Computed values

| formula | space group | theory | remark | result |
|---|---|---|---|---|
| rhombohedral Y₃Te₂ | R-3m, no. 166 | DFT-r2SCAN | the magnetic order is undecided | total spin moment 0.00 μB per formula unit |
| orthorhombic Sc₃Fe₂RuSi₃ | Amm2, no. 38 | DFT-r2SCAN | doubtful: it relaxed to a cell whose proportions differ from the given one's by over 8%; another spin order may be lower | net moment per formula unit 4.30 μB |